Computed values

We ran r²SCAN on Sc3OsC4 (space group C2/m) and found that its calculated band gap with SOC is 0.00 eV. We ran r²SCAN with HSE06 band edges on a Cl_O center in ordered Mg₀.₇₅Zn₀.₂₅O (space group Pmmm, no. 47) (Wyckoff 2s, x = 0.5, y = 0, z = 0.24, most favourable chemical potentials for this defect) and found that its formation energy with the Fermi level at midgap is 2.56 eV. When a La₃Pd₄Zn₄(011) slab (space group Immm, no. 71) (LaZn-terminated, with Pd beneath) is calculated with r²SCAN, the outward relaxation of surface Zn atoms relative to the slab center is -0.17 Å and the outward relaxation of surface La atoms relative to the slab center is -0.07 Å. We ran HSE06 on Fe₂La (space group Fd3̄m, no. 227) and found that its DOS within ~0.2 eV of E_F is 0.707 states/eV per atom, its spin polarisation near the Fermi level is -23.33 % and its highest spin moment of any atom is 2.982 Bohr magnetons.